DFT results

With r²SCAN, we obtain for the (11-20) surface of trigonal ZnTiN2 (No. 156) (outermost layer ZnTiN2, subsurface ZnTiN2, from the bulk band edges) an E_vac − E_CBM of 3.17 eV.
With r2SCAN+U, we obtain for Ca2YMoO6 (C2/m) (remark: has imaginary modes) a lowest phonon frequency ω_min (imaginary shown as negative) of -109 cm⁻¹ and a highest phonon frequency ω_max of 780 cm⁻¹.
Calculations on PdRhSe4 (P2/m) with r2SCAN+rVV10 yield an elastic tensor component C44 of 36.7 GPa, an elastic tensor component C55 of 12.7 GPa, an elastic tensor component C66 of 26.0 GPa, an elastic tensor component C15 of 1.7 GPa, an elastic tensor component C25 of -1.9 GPa and an elastic tensor component C35 of 15.0 GPa.
Calculations on holes in PbSO3 (P21/m) with HSE06 with spin–orbit coupling yield a thermopower at 300 K for a doping level of 1e+18 cm⁻³ of 586 μV/K, a thermopower at 300 K for a doping level of 1e+19 cm⁻³ of 388 μV/K, a thermopower at 300 K for a doping level of 1e+20 cm⁻³ of 197 μV/K and a thermopower at 300 K for a doping level of 1e+21 cm⁻³ of 54 μV/K.
With r2SCAN+rVV10, we obtain for C7H5Cl2NO (Cc) an effective hole mass parallel to b of 4.1 m₀, a mh at 4° to [001] of 6.2 m₀ and a m* of holes at 4° from the normal to (100) of 16 m₀.
Calculations on Y4Au3Li (P4/mmm) with PBEsol yield a compression modulus of 65 GPa.
With r²SCAN, we obtain for cubic Ho4CoCd (No. 216) a number of interstitial electrons per formula unit of 0.05.
With r2SCAN+rVV10 shifted to the HSE06 gap, we obtain for orthorhombic CsCuUSe3 (No. 63) a long-wavelength index of refraction of 2.40, an optical dielectric constant of 5.74, an index of refraction n for 589 nm light of 2.64, an optical anisotropy Δn in the long-wavelength limit of 0.330, a Δn(589 nm) of 0.600 and a lowest photon energy with direct absorption coefficient α_dir ≥ 1 μm⁻¹ of 2.34 eV.